First-principles data

[DFT (r2SCAN)] rhombohedral BeZnSe2 in R3m: unit cell volume (hexagonal axes, Z = 3) = 239.4 Å³
[DFT-PBE] L12 Pd3Sn in Pm-3m: unit cell volume (4 atoms) = 66.30 Å³
[N12] monoclinic Bi3As5Te6 in Pm: cell volume V (Z = 1) = 409.7 Å³
[DFT (r2SCAN)] Gd2IrO5 in Pnma: conventional cell volume (32 atoms) = 449.9 Å³